Calculated properties

Co6GeB2 (Immm) was studied in r2SCAN meta-GGA, where its formation energy relative to the convex hull equals 64 meV/atom, its cohesive energy E_c equals 5.04 eV atom⁻¹, its total density of states (TDOS) at E_F equals 0.69 per eV per atom, its bare linear specific-heat coefficient γ_b equals 14.58 mJ/(mol K²) and its calculated density equals 8.59 g/cm3.
half-Heusler LiInSn was studied in r2SCAN meta-GGA, where its formation energy relative to the convex hull equals 36 meV/atom, its cohesive energy E_c equals 2.68 eV atom⁻¹, its total density of states (TDOS) at E_F equals 0.04 per eV per atom, its bare linear specific-heat coefficient γ_b equals 0.27 mJ/(mol K²), its calculated density equals 5.28 g/cm3 and its E_form (SOC) equals -0.270 eV atom⁻¹.
NbTeSe2 (P2/m) was studied in r²SCAN+rVV10, where its formation energy relative to the convex hull equals 106 meV/atom, its cohesive energy E_c equals 4.32 eV atom⁻¹, its total density of states (TDOS) at E_F equals 0.52 per eV per atom, its bare linear specific-heat coefficient γ_b equals 4.92 mJ/(mol K²), its calculated density equals 6.11 g/cm3 and its E_form (SOC) equals -0.653 eV atom⁻¹.
VRu2Ir (P1) was studied in r2SCAN meta-GGA, where its formation energy relative to the convex hull equals 31 meV/atom, its cohesive energy E_c equals 6.38 eV atom⁻¹, its total density of states (TDOS) at E_F equals 0.73 per eV per atom, its bare linear specific-heat coefficient γ_b equals 6.88 mJ/(mol K²), its calculated density equals 13.63 g/cm3 and its E_form (SOC) equals -0.287 eV atom⁻¹.
Within r2SCAN meta-GGA, intermetallic La5Pd2Al3 (Cmcm) is found to have a formation energy relative to the convex hull of 29 meV/atom, a cohesive energy E_c of 4.45 eV atom⁻¹, a total density of states (TDOS) at E_F of 0.76 per eV per atom, a bare linear specific-heat coefficient γ_b of 17.8 mJ/(mol K²) and a calculated density of 6.03 g/cm3.
Within r2SCAN meta-GGA, intermetallic NbPd5Ag2 (I4/mmm) is found to have a formation energy relative to the convex hull of 1 meV/atom, a cohesive energy E_c of 4.36 eV atom⁻¹, a total density of states (TDOS) at E_F of 0.33 per eV per atom, a bare linear specific-heat coefficient γ_b of 6.24 mJ/(mol K²) and a calculated density of 11.13 g/cm3.
Within r2SCAN meta-GGA, VPdPt2 (I4/mmm) is found to have a formation energy relative to the convex hull of 0.0 meV/atom, a cohesive energy E_c of 5.52 eV atom⁻¹, a total density of states (TDOS) at E_F of 0.67 per eV per atom, a bare linear specific-heat coefficient γ_b of 6.36 mJ/(mol K²), a calculated density of 15.57 g/cm3 and an E_form (SOC) of -0.476 eV atom⁻¹.
intermetallic Ca3Mg2Zn7 (R-3m) was studied in r2SCAN meta-GGA, where its formation energy relative to the convex hull equals 24 meV/atom, its cohesive energy E_c equals 1.91 eV atom⁻¹, its total density of states (TDOS) at E_F equals 0.43 per eV per atom, its bare linear specific-heat coefficient γ_b equals 12.2 mJ/(mol K²) and its calculated density equals 4.40 g/cm3.
the barium gallium iridium oxide Ba2GaIrO6 (Fm-3m) was studied in r2SCAN meta-GGA, where its formation energy relative to the convex hull equals 49 meV/atom, its cohesive energy E_c equals 5.20 eV atom⁻¹, its total density of states (TDOS) at E_F equals 0.36 per eV per atom, its bare linear specific-heat coefficient γ_b equals 8.4 mJ/(mol K²), its calculated density equals 8.23 g/cm3 and its E_form (SOC) equals -2.110 eV atom⁻¹.
intermetallic CaNbRh (P4/nmm) was studied in r²SCAN+rVV10, where its formation energy relative to the convex hull equals 44 meV/atom, its cohesive energy E_c equals 5.24 eV atom⁻¹, its total density of states (TDOS) at E_F equals 0.53 per eV per atom, its bare linear specific-heat coefficient γ_b equals 3.78 mJ/(mol K²) and its calculated density equals 6.17 g/cm3.
the thulium nickel boride Tm3Ni7B2 (P63/mmc) was studied in r2SCAN meta-GGA, where its formation energy relative to the convex hull equals 0.0 meV/atom, its total density of states (TDOS) at E_F equals 0.46 per eV per atom, its bare linear specific-heat coefficient γ_b equals 12.8 mJ/(mol K²) and its calculated density equals 10.27 g/cm3.
Within r²SCAN+rVV10, Sn3Te2Se (C2/c) is found to have a formation energy relative to the convex hull of 29 meV/atom, a cohesive energy E_c of 3.34 eV atom⁻¹, a total density of states (TDOS) at E_F of 0.006 per eV per atom, a bare linear specific-heat coefficient γ_b of 0.084 mJ/(mol K²), a calculated density of 6.36 g/cm3 and an E_form (SOC) of -0.308 eV atom⁻¹.
the zirconium tantalum ruthenium boride Zr2TaRu5B2 (P4/mbm) was studied in r2SCAN meta-GGA, where its formation energy relative to the convex hull equals 0.0 meV/atom, its cohesive energy E_c equals 7.04 eV atom⁻¹, its total density of states (TDOS) at E_F equals 0.26 per eV per atom, its bare linear specific-heat coefficient γ_b equals 6.2 mJ/(mol K²), its calculated density equals 10.71 g/cm3 and its E_form (SOC) equals -0.725 eV atom⁻¹.
LaNi2Pt (R-3m) was studied in r2SCAN meta-GGA, where its formation energy relative to the convex hull equals 97 meV/atom, its cohesive energy E_c equals 5.28 eV atom⁻¹, its total density of states (TDOS) at E_F equals 0.86 per eV per atom, its bare linear specific-heat coefficient γ_b equals 8.12 mJ/(mol K²), its calculated density equals 10.09 g/cm3 and its E_form (SOC) equals -0.555 eV atom⁻¹.
Within r2SCAN meta-GGA, the strontium rhodium palladium antimonide SrRhPdSb2 (P4/nmm) is found to have a formation energy relative to the convex hull of 0.0 meV/atom, a cohesive energy E_c of 4.11 eV atom⁻¹, a total density of states (TDOS) at E_F of 0.48 per eV per atom, a bare linear specific-heat coefficient γ_b of 5.60 mJ/(mol K²), a calculated density of 7.90 g/cm3 and an E_form (SOC) of -0.819 eV atom⁻¹.
Within r2SCAN meta-GGA, intermetallic Ti4Fe3Ru (P4/mmm) is found to have a formation energy relative to the convex hull of 15 meV/atom, a cohesive energy E_c of 5.25 eV atom⁻¹, a total density of states (TDOS) at E_F of 0.20 per eV per atom, a bare linear specific-heat coefficient γ_b of 3.84 mJ/(mol K²) and a calculated density of 7.26 g/cm3.
the barium gold oxide BaAuO2 (P63/mmc) was studied in r2SCAN meta-GGA, where its formation energy relative to the convex hull equals 170 meV/atom, its cohesive energy E_c equals 4.30 eV atom⁻¹, its total density of states (TDOS) at E_F equals 0.97 per eV per atom, its bare linear specific-heat coefficient γ_b equals 9.20 mJ/(mol K²), its calculated density equals 6.51 g/cm3 and its E_form (SOC) equals -1.535 eV atom⁻¹.
Within r2SCAN meta-GGA, the lead actinium silver fluoride PbAcAg2F8 (P-1) is found to have a formation energy relative to the convex hull of 74 meV/atom, a cohesive energy E_c of 4.22 eV atom⁻¹, a total density of states (TDOS) at E_F of 0.70 per eV per atom, a bare linear specific-heat coefficient γ_b of 19.8 mJ/(mol K²), a calculated density of 6.73 g/cm3 and an E_form (SOC) of -2.593 eV atom⁻¹.
Within r2SCAN meta-GGA, intermetallic La2Pd2In (P4/mbm) is found to have a formation energy relative to the convex hull of 0.0 meV/atom, a cohesive energy E_c of 4.59 eV atom⁻¹, a total density of states (TDOS) at E_F of 0.62 per eV per atom, a bare linear specific-heat coefficient γ_b of 7.25 mJ/(mol K²) and a calculated density of 8.09 g/cm3.
Within r²SCAN+rVV10, As4Te3 (R-3m) is found to have a formation energy relative to the convex hull of 51 meV/atom, a cohesive energy E_c of 2.78 eV atom⁻¹, a total density of states (TDOS) at E_F of 0.05 per eV per atom, a bare linear specific-heat coefficient γ_b of 0.84 mJ/(mol K²), a calculated density of 6.30 g/cm3 and an E_form (SOC) of 0.048 eV atom⁻¹.
intermetallic Sc4Rh3Pt (R-3m) was studied in r2SCAN meta-GGA, where its formation energy relative to the convex hull equals 16 meV/atom, its cohesive energy E_c equals 5.88 eV atom⁻¹, its total density of states (TDOS) at E_F equals 0.54 per eV per atom, its bare linear specific-heat coefficient γ_b equals 10.24 mJ/(mol K²), its calculated density equals 8.43 g/cm3 and its E_form (SOC) equals -1.113 eV atom⁻¹.
Within r²SCAN+rVV10, Sn3SeS3 (P21/m) is found to have a formation energy relative to the convex hull of 84 meV/atom, a cohesive energy E_c of 3.62 eV atom⁻¹, a total density of states (TDOS) at E_F of 0.02 per eV per atom, a bare linear specific-heat coefficient γ_b of 0.35 mJ/(mol K²), a calculated density of 4.83 g/cm3 and an E_form (SOC) of -0.418 eV atom⁻¹.
Within r2SCAN meta-GGA, CaCu3Al2 (Cmmm) is found to have a formation energy relative to the convex hull of 12 meV/atom, a cohesive energy E_c of 3.79 eV atom⁻¹, a total density of states (TDOS) at E_F of 0.37 per eV per atom, a bare linear specific-heat coefficient γ_b of 5.28 mJ/(mol K²) and a calculated density of 4.91 g/cm3.
Within r2SCAN meta-GGA, Sc13Ag2 (P-1) is found to have a formation energy relative to the convex hull of 69 meV/atom, a cohesive energy E_c of 3.88 eV atom⁻¹, a total density of states (TDOS) at E_F of 1.10 per eV per atom, a bare linear specific-heat coefficient γ_b of 38.7 mJ/(mol K²) and a calculated density of 3.75 g/cm3.